Formula  Symmetry  Functional  Wavelength (dip in reflectance) [nm]  Reflectance (dip in reflectance) [%]
Lu6MoSb2  P-62m  r2SCAN+rVV10  390  38
Sr-Ag-Sn-Bi compound Sr₂Ag₄SnBi₃  P-4m2  r2SCAN+rVV10  580  40
Y-Ru-Ir compound Y₃RuIr₂  P-3m1  r²SCAN  430  32
Zn-Ga compound ZnGa  C2/m  r²SCAN  700  78
Sc-Cu-Au compound Sc₄Cu₃Au  Pmmm  r²SCAN  480  27
HfNiRhSn  F-43m  r²SCAN  710  39
Hf-Zr-Fe-Ni compound HfZrFeNi  F-43m  r²SCAN  420  42
Ba-La-Ga compound BaLaGa₄  Immm  r²SCAN  630  40
LaYRh2Ge4  Immm  r²SCAN  600  44
ScZrC (scandium zirconium carbide)  C2/m  r²SCAN  440  29
Y-Ti-Rh-Al compound YTi₂Rh₄Al  R-3m  r²SCAN  440  43
Fe-Co compound Fe₄Co  Fmmm  r²SCAN  400  49
Ba-In-Ga-Sn compound Ba₂In₃Ga₄Sn  P-4m2  r²SCAN  650  58
Sc-Ti-Pd compound Sc₅TiPd₆  Immm  r²SCAN  450  25
V-Fe-Be-Ga compound VFeBeGa  F-43m  r²SCAN  480  51
Ca-Mg-Ag-Ga compound CaMgAg₄Ga₂  R-3m  r²SCAN  460  52
Sc-Ni-Ga compound Sc₂NiGa  Fm-3m  r²SCAN  690  36
V-Ru-Rh-Al compound VRuRhAl  F-43m  r²SCAN  430  53
C₄OTi₅  C2/m  r²SCAN  660  36
Ca-Sc-Pt-Al compound CaScPt₂Al  I-4m2  r²SCAN  420  33
Pd-Ag-Zn compound PdAg₅Zn₆  Immm  r²SCAN  480  39
Sc-Ni-Ru-Zn compound ScNiRuZn  F-43m  r²SCAN  480  47
La-Ag-Au compound La₃AgAu₂  P4/mmm  r²SCAN  670  54
As₃Se₂TeY₆  C2/m  r2SCAN+rVV10  700  8
Pd₂InSi (palladium indium silicide)  Pmmn  r²SCAN  630  52
Ba6PtIn2O  Fm-3m  r²SCAN  410  26
Sr-Sc-Rh-Sn compound Sr₂ScRh₄Sn₃  P-4m2  r²SCAN  620  46
Ni₈PdS₈ (nickel palladium sulfide)  Fm-3m  r²SCAN  650  47
SnGe (tin germanide)  F-43m  r²SCAN  510  40
Y₂MgZrO (yttrium magnesium zirconium oxide)  P4/mmm  r²SCAN  610  48
Ni-Zn-Ga compound NiZnGa  Pmmm  r²SCAN  510  34
La2In3  Fdd2  r²SCAN  400  44